First-principles data

With PBE0, we obtain for zincochromite (ZnCr₂O₄) (remark: in its own antiferromagnetic order) a magnetic moment of 0.00 μB per formula unit.
With DFT-r2SCAN, we obtain for YZrAs2 (R-3m) a magnetic moment of 0.00 μB per formula unit.
With DFT-r2SCAN, we obtain for Ag2 Cr5 V3 (P4mm) (remark: the magnetic order is undecided) a magnetic moment of 1.77 μB per formula unit.
With WC, we obtain for Cs4 O4 Ru1 (I4/m) (remark: not the ground state) a magnetic moment of 2.00 μB per formula unit.